Compound & Symmetry & Method & Result \\
\hline
lithium ruthenium fluoride (LiRuF$_{6}$) & R$\bar{3}$, rhombohedral & DFT (r2SCAN) & electron DOS mass m$_{de}$ 15 m_e; effective DOS N$_{c}$ (T = 300 K) 1.5e+21 per cm³; energy difference from the first conduction band to the next with the same spin 0.00 eV; hole mass 6.7 m_e; density of states effective mass of holes 7.2 m_e; effective density of states in the valence band at 300 K 4.9e+20 per cm³ \\
barium aluminum chloride (BaAl$_{2}$Cl$_{8}$) & P2/c, monoclinic & r²SCAN+rVV10 & electric field gradient V$_{zz}$ at Ba 4.73 ×10²¹ V/m²; electric field gradient asymmetry η at the barium nucleus 0.69; magnitude of C$_{Q}$(Ba) 27.0 MHz; highest Ba NQR frequency 14.5 MHz; electric field gradient V$_{zz}$ at Al -0.43 ×10²¹ V/m²; electric field gradient asymmetry η at the aluminum nucleus 0.99 \\
orthorhombic PdGe(011)/rhombohedral CrGeTe$_{3}$(0001) junction & - & r²SCAN+rVV10 & shortest interatomic distance across the interface 2.81 Å; interface dipole (ID) -0.01 eV \\
calcium magnesium germanide (CaMg$_{3}$Ge$_{2}$) & C2/m, monoclinic & DFT (r2SCAN) & plasma frequency 1.96 eV; Fermi-surface rms average of v$_{F}$ 3.25 ×10⁵ m/s; bulk resistivity × electron mean free path 46.7 ×10⁻¹⁶ Ω m²; lowest Drude plasma frequency 1.57 eV; largest principal value of ω$_{p}$ 2.49 eV; best-axis ρλ 32.1 ×10⁻¹⁶ Ω m² \\